A nanosheet of HfS2Se2V in C2/m (2-layer slab) was studied in PBEsol+DMFT, where its electronic heat capacity coefficient equals 27.564 mJ/(mol K²).
Within DFT (r2SCAN), ScZr3N in P21/c is found to have an energy above the hull (EAH) of 97 meV per atom, a cohesive energy per atom of 5.96 eV per atom, a N(E_F) of 0.88 per eV per atom, a Sommerfeld constant without mass enhancement of 10.35 mJ/(mol K²) and a calculated density of 5.66 g/cm^3.
Within r2SCAN+rVV10, BiCu3O2(SeO3)2I in Pmmn is found to have a Cv (T = 50 K) of 82 J/(mol K), a Cv (T = 100 K) of 158 J/(mol K), a Cv (T = 200 K) of 249 J/(mol K), a Cv (T = 298 K) of 298 J/(mol K), a Cv (T = 600 K) of 350 J/(mol K) and a Cv (T = 1000 K) of 364 J/(mol K).
Within PBEsol+DMFT, AuRu2Y3 in P4/mmm (-1.5% uniaxial strain parallel to [100]) is found to have an electronic heat capacity coefficient of 7.836 mJ/(mol K²).
Bi3S6Sc in P21/m was studied in r2SCAN+rVV10, where its Cv (T = 50 K) equals 81 J/(mol K), its Cv (T = 100 K) equals 156 J/(mol K), its Cv (T = 200 K) equals 216 J/(mol K), its Cv (T = 298 K) equals 233 J/(mol K), its Cv (T = 600 K) equals 245 J/(mol K) and its Cv (T = 1000 K) equals 248 J/(mol K).
Within PBEsol+DMFT, CoNi2 in C2/c is found to have an electronic heat capacity coefficient of 77.82 mJ/(mol K²).
AlMo3Nb3Ta in R3 was studied in PBEsol+DMFT, where its electronic heat capacity coefficient equals 13.352 mJ/(mol K²).
Within PBEsol+DMFT, Co2LaSi2 in I4/mmm (constrained to the LaOs2Si2 lattice) is found to have an electronic heat capacity coefficient of 25.720 mJ/(mol K²).
Within r2SCAN+U, BaFeKO3 in Cmce is found to have a vibrational entropy at 50 K of 19.2 J/(mol K), a vibrational entropy at 100 K of 58.8 J/(mol K), a vibrational entropy at 200 K of 124.8 J/(mol K), a vibrational entropy at 298 K of 172.8 J/(mol K), a vibrational entropy at 600 K of 268.2 J/(mol K) and a vibrational entropy at 1000 K of 342.6 J/(mol K).
B2Ru5SnY2 in P4/mbm was studied in DFT (r2SCAN), where its energy above the hull (EAH) equals 4 meV per atom, its cohesive energy per atom equals 6.03 eV per atom, its N(E_F) equals 0.76 per eV per atom, its Sommerfeld constant without mass enhancement equals 17.8 mJ/(mol K²), its calculated density equals 9.33 g/cm^3 and its spin-orbit-corrected formation energy per atom equals -0.491 eV per atom.
Within DFT (r2SCAN), La2RuSn2 in C2/m is found to have an energy above the hull (EAH) of 76 meV per atom, a cohesive energy per atom of 4.80 eV per atom, a N(E_F) of 0.69 per eV per atom, a Sommerfeld constant without mass enhancement of 8.15 mJ/(mol K²), a calculated density of 7.44 g/cm^3 and a spin-orbit-corrected formation energy per atom of -0.671 eV per atom.
Within DFT (r2SCAN), CaRh5Ti4 in P4/mmm is found to have an energy above the hull (EAH) of 9 meV per atom, a cohesive energy per atom of 5.56 eV per atom, a N(E_F) of 0.73 per eV per atom, a Sommerfeld constant without mass enhancement of 17.1 mJ/(mol K²) and a calculated density of 7.81 g/cm^3.